First-principles data

DFT (PBEsol) gives ordered Mg0.8Zn0.2Se (I-4m2, No. 119) a wavenumber of the lowest-lying optical phonon at the Brillouin zone centre (negative if imaginary) of 45.43 cm⁻¹, an ε_∞ (isotropic average) of 5.204, a directionally averaged long-wavelength refractive index of 2.281 and a birefringence (n_e − n_o) of -0.028.